Crystal; Symmetry; Case; Theory; Lowest optical phonon at the zone centre (negative if imaginary) [cm⁻¹]
CrIr3; Pm-3m, #221; +1% uniaxial strain along [111]; PBEsol; 122.0